DFT results

PET-OMAD-S (machine-learned potential) predicts that Zn6HgCdS8 in P3m1 has a cell volume (16 atoms) of 329.0 Å³. r2SCAN+D3(BJ) predicts that C8H26In2N4 in P-1 has a cell volume V (40 atoms) of 355.4 Å³ and a volume per atom of 8.884 Å³. r2SCAN gives Ba2HfPbO6 in P4/mmm a cell volume of 151.2 Å³, a number of atoms in the cell of 10 and a volume per atom of 15.12 Å³. r2SCAN+U predicts that ScFeSr3O6 in R-3c has a volume of the unit cell (hexagonal axes) of 903.5 Å³ and a number of atoms in the cell of 66. r2SCAN predicts that ZrHf3N2 in Pm has a cell volume of 93.00 Å³, a number of formula units Z of 1 and a volume per atom of 15.50 Å³. r2SCAN predicts that Ba5Al in P4/mmm has a unit cell volume (6 atoms) of 338.6 Å³. r2SCAN predicts that Ir2YO6 in P-31m has a volume of the unit cell (Z = 1) of 112.1 Å³. r2SCAN predicts that HfGe in Fm-3m has a cell volume of 158.1 Å³ and a number of formula units Z of 4. BEEF-vdW gives Sn4NiPd in R-3m a unit cell volume (hexagonal axes) of 408.9 Å³, a number of formula units Z of 3 and a volume per atom of 22.72 Å³. PBEsol predicts that MgGeAs2 in I-42d has a cell volume V of 394.3 Å³ and a number of atoms in the cell of 16. PET-OMAD-S (machine-learned potential) predicts that AlAgSiTe4 in I-4 has a volume of the unit cell of 414.0 Å³ and a number of formula units Z of 2. r2SCAN gives Sc5Ru4Rh in P4/mmm a cell volume V (10 atoms) of 163.1 Å³. PET-MAD-S 1.6 (machine-learned potential) predicts that TiNb in Pm-3m has a unit cell volume of 34.99 Å³, a number of atoms in the cell of 2 and a volume per atom of 17.49 Å³. OFR2 predicts that NiCrHf2 in P4/mmm has a unit cell volume (Z = 1) of 62.99 Å³. PBEsol predicts that Cd2Hg2ZnSe3S2 in Cm has a cell volume (20 atoms) of 515.8 Å³. r2SCAN predicts that SnCoSc in Pnma has a unit-cell volume of 222.7 Å³ and a number of atoms in the cell of 12.